Calculated properties

Zr4GaPbC2 in P-6m2 | DFT (r2SCAN) | net moment: 0.00 μB/formula unit
tetragonal BaIn2Te4 in No. 125 | r²SCAN+rVV10 | net moment: 0.00 μB/formula unit
HgNiF6 in R-3 | r²SCAN+U | net moment: 0.00 μB/formula unit
monoclinic Ba16OsW7O40 in No. 8 | DFT (r2SCAN) (remark: the magnetic order is undecided) | net moment: 2.00 μB/formula unit
Fe6Co6Si5Te3 in P-6 | DFT (r2SCAN) (remark: the magnetic order is undecided) | net moment: 0.00 μB/formula unit
triclinic Ge8TeSe7 in No. 2 | r²SCAN+D4 | net moment: 0.00 μB/formula unit
tetragonal VCrIr6 in No. 123 | PBEsol+SOC (remark: another spin order may be lower) | net moment: 1.34 μB/formula unit
orthorhombic BaSm2CuO5 in No. 62 | hybrid DFT (HSE06) (remark: in its own antiferromagnetic order; 4f moments left out) | net moment: 0.00 μB/formula unit
SrMn2F6 in P-31m | r²SCAN0 | net moment: 10.00 μB/formula unit
hexagonal WMn2 in No. 194 | DFT (r2SCAN) | net moment: 0.00 μB/formula unit
orthorhombic SbBO3 in No. 57 | r²SCAN+rVV10 | net moment: 0.00 μB/formula unit
Cs2V2Bi2O7 in Imm2 | DFT (r2SCAN) (remark: another spin order may be lower) | net moment: 4.00 μB/formula unit